DFT results

Q: What does DFT-HSE06 give for WIr8 in I4/mmm?
A: The V/N is 14 Å³ per atom.

Q: What does DFT-PBEsol give for In4Bi in P-3m1 (+0.8% uniaxial strain along [1-100])?
A: The lowest zone-center optical phonon frequency (negative if imaginary) is 19.87 1/cm.

Q: What does PET-OMat-S (machine-learned potential) give for ordered La$_4$SbTe$_2$Se$_{0.5}$S$_{0.5}$ in C2/m?
A: The enthalpy of formation is -1.6 eV atom⁻¹.

Q: What does r2SCAN+rVV10 give for the (001) surface of La2NiBi in Pnma (ending in La over Bi)?
A: The WF is 2.9 eV.